Calculations on CaSnSe2 (R-3m) with PET-OMAD-S (machine-learned potential) yield an elastic constant C44 of 43.16 GPa, a Poisson's ratio (Hill average) of 0.266, a longitudinal speed of sound in a polycrystal of 4.220 km/s, a transverse speed of sound in a polycrystal of 2.382 km/s and an elastic Debye temperature of 265.4 K.
Calculations on ZrNiAuAl (P-3m1) with PET-OMat-S (machine-learned potential) yield an elastic constant C44 of 56.60 GPa, a Poisson's ratio (Hill average) of 0.325, a longitudinal speed of sound in a polycrystal of 4.764 km/s, a transverse speed of sound in a polycrystal of 2.425 km/s and an elastic Debye temperature of 316.1 K.
Calculations on LaLuCu2O2S2 (P4mm, No. 99) with MACE-MPA-0+D3(BJ) (machine-learned potential) yield an elastic constant C44 of 12.63 GPa, a Poisson's ratio (Hill average) of 0.357, a longitudinal speed of sound in a polycrystal of 4.313 km/s, a transverse speed of sound in a polycrystal of 2.032 km/s and an elastic Debye temperature of 276.4 K.
With PET-OMat-S (machine-learned potential), we obtain for HfTi2InB (P4/mmm) an elastic constant C44 of 66.58 GPa, a Poisson's ratio (Hill average) of 0.220, a longitudinal speed of sound in a polycrystal of 5.532 km/s, a transverse speed of sound in a polycrystal of 3.317 km/s and an elastic Debye temperature of 421.7 K.
Calculations on MoCo3Al2 (P4/mmm, No. 123) with EAM (force field) (remark: doubtful: it relaxed to a cell whose proportions differ from the given one's by over 8%) yield an elastic constant C44 of 73.93 GPa, a Poisson's ratio (Hill average) of 0.359, a longitudinal speed of sound in a polycrystal of 4.971 km/s, a transverse speed of sound in a polycrystal of 2.328 km/s and an elastic Debye temperature of 325.1 K.
Calculations on Ca2SnBiO6 (R3) with MACE-MPA-0 (machine-learned potential) yield an elastic constant C44 of 57.21 GPa, a Poisson's ratio (Hill average) of 0.300, a longitudinal speed of sound in a polycrystal of 5.681 km/s, a transverse speed of sound in a polycrystal of 3.034 km/s and an elastic Debye temperature of 414.8 K.
With PET-OMat-S (machine-learned potential), we obtain for Rb3TaSeTe3 (R3m, No. 160) an elastic constant C44 of 6.75 GPa, a Poisson's ratio (Hill average) of 0.316, a longitudinal speed of sound in a polycrystal of 1.988 km/s, a transverse speed of sound in a polycrystal of 1.030 km/s and an elastic Debye temperature of 97.34 K.
With PET-OMat-S (machine-learned potential), we obtain for Sc4AuAg3 (P4/mmm) an elastic constant C44 of 41.99 GPa, a Poisson's ratio (Hill average) of 0.369, a longitudinal speed of sound in a polycrystal of 3.956 km/s, a transverse speed of sound in a polycrystal of 1.803 km/s and an elastic Debye temperature of 222.4 K.
With MACE-MPA-0+D3(BJ) (machine-learned potential), we obtain for AcScTeO6 (P312, No. 149) an elastic constant C44 of 56.78 GPa, a Poisson's ratio (Hill average) of 0.315, a longitudinal speed of sound in a polycrystal of 5.585 km/s, a transverse speed of sound in a polycrystal of 2.903 km/s and an elastic Debye temperature of 394.9 K.
Calculations on Zr6Si2Al (P-62m) with PET-OMAD-S (machine-learned potential) yield an elastic constant C44 of 56.01 GPa, a Poisson's ratio (Hill average) of 0.324, a longitudinal speed of sound in a polycrystal of 5.362 km/s, a transverse speed of sound in a polycrystal of 2.735 km/s and an elastic Debye temperature of 337.6 K.
Calculations on MgSc3Cu2 (P4/mmm, No. 123) with PET-OMat-S (machine-learned potential) yield an elastic constant C44 of 47.99 GPa, a Poisson's ratio (Hill average) of 0.299, a longitudinal speed of sound in a polycrystal of 4.821 km/s, a transverse speed of sound in a polycrystal of 2.584 km/s and an elastic Debye temperature of 320.0 K.
With PET-OMAD-S+D3(BJ) (machine-learned potential), we obtain for GaAlTe2 (P-6m2, No. 187) an elastic constant C44 of 10.63 GPa and a Poisson's ratio (Hill average) of 0.285.
With PET-OMat-S (machine-learned potential), we obtain for Ti3ReCo2 (P4/mmm, No. 123) an elastic constant C44 of 63.18 GPa, a Poisson's ratio (Hill average) of 0.317, a longitudinal speed of sound in a polycrystal of 5.509 km/s, a transverse speed of sound in a polycrystal of 2.853 km/s and an elastic Debye temperature of 394.9 K.
Calculations on Ag5Al2 (R-3m, No. 166) with MACE-MPA-0 (machine-learned potential) yield an elastic constant C44 of 23.18 GPa, a Poisson's ratio (Hill average) of 0.353, a longitudinal speed of sound in a polycrystal of 3.697 km/s, a transverse speed of sound in a polycrystal of 1.762 km/s and an elastic Debye temperature of 228.2 K.
With PET-MAD-S 1.6 (machine-learned potential), we obtain for HgZn3S2Te2 (R3m) an elastic constant C44 of 20.74 GPa, a Poisson's ratio (Hill average) of 0.313, a longitudinal speed of sound in a polycrystal of 3.804 km/s, a transverse speed of sound in a polycrystal of 1.986 km/s and an elastic Debye temperature of 225.2 K.
Calculations on Cu4Si (I4/m, No. 87) with PET-MAD-S 1.6 (machine-learned potential) yield an elastic constant C44 of 77.28 GPa, a Poisson's ratio (Hill average) of 0.335, a longitudinal speed of sound in a polycrystal of 5.087 km/s, a transverse speed of sound in a polycrystal of 2.534 km/s and an elastic Debye temperature of 374.3 K.